Computed values

* InGaGeF6 (P3m1): r2SCAN+rVV10 energy above hull (E_hull) 180 meV per atom, cohesive energy per atom 4.07 eV per atom, theoretical density 4.20 g cm⁻³